Simulation summary

GdIrGe (Pnma) / r2SCAN, from the Fermi surface / mean plasma frequency: 2.29 eV
ordered SnSb0.2As0.8 (R-3m) / r2SCAN, from the Fermi surface / mean plasma frequency: 7.19 eV
SrIrGa4 (Pmma) / r2SCAN, from the Fermi surface / mean plasma frequency: 3.80 eV
Ni2In3 (P-3m1) / r2SCAN, from the Fermi surface / mean plasma frequency: 5.15 eV
Sr2Al (C2/m) / r2SCAN, from the Fermi surface / mean plasma frequency: 2.19 eV